Task: estimate the r2SCAN+rVV10 result for triclinic Bi1 O5 Re1 in P-1, #2.
Answer: exfoliation energy 20.1 meV/Å²

Task: estimate the r2SCAN+rVV10 result for trigonal S2 V1 in P-3m1, #164.
Answer: exfoliation energy 23.5 meV/Å², exfoliation energy 72 meV/atom, layer ionisation energy 5.73 eV and layer electron affinity 5.63 eV